Computed values

Calculations on MnGa2O4 (space group Fd-3m) with r2SCAN+U yield an equilibrium volume at 300 K of 10.90 Å3/atom, a theoretical density at a temperature of 300 K of 5.62 g/cm³, a static bulk modulus of 187 GPa, a bulk modulus of elasticity at 0 K of 181 GPa, a bulk modulus of elasticity at 300 K of 179 GPa and an isobaric heat capacity at 300 K of 135.1 J/(mol K). Calculations on Ta3WB4 (space group Amm2) with DFT-r2SCAN yield an energy above the convex hull of 1 meV per atom, an E_coh per atom of 7.84 eV per atom, a D(EF) of 0.27 per eV per atom, a band value of the electronic specific heat coefficient of 5.12 mJ/(mol K²), a crystallographic density Dx of 14.55 g/cm³ and an energy of formation including the spin-orbit interaction of -0.763 eV per atom. With DFT-r2SCAN, we obtain for In2Ti5N3 (space group R-3m) an energy above the convex hull of 12 meV per atom, an E_coh per atom of 5.61 eV per atom, a D(EF) of 0.59 per eV per atom, a band value of the electronic specific heat coefficient of 13.9 mJ/(mol K²) and a crystallographic density Dx of 6.37 g/cm³. With DFT-r2SCAN, we obtain for MgCd2S3 (space group Immm) a lowest zone-centre optic mode frequency (negative when imaginary) of 82.28 cm^-1, a linear CTE α_avg (300 K) of 16.78 10⁻⁶/K, a mode-averaged Grüneisen parameter at T = 300 K of 2.078, a heat capacity Cp at 300 K of 145.02 J/(mol K) and a third-law entropy at 298.15 K of 203.58 J/(mol K). With PBEsol+DMFT, we obtain for HfRhPtSi (space group I-4m2) a linear specific heat coefficient γ of 5.884 mJ/(mol K²). With PBEsol+DMFT, we obtain for MgNi2Te3 (space group P6_322) a linear specific heat coefficient γ of 12.018 mJ/(mol K²). Calculations on In5Ga2Sn5 (space group C2/m) with DFT-r2SCAN yield an energy above the convex hull of 128 meV per atom, an E_coh per atom of 2.70 eV per atom, a D(EF) of 0.46 per eV per atom, a band value of the electronic specific heat coefficient of 13.0 mJ/(mol K²), a crystallographic density Dx of 7.06 g/cm³ and an energy of formation including the spin-orbit interaction of 0.130 eV per atom. With PBEsol+DMFT, we obtain for VNi7 (space group Fm-3m) a linear specific heat coefficient γ of 53.136 mJ/(mol K²).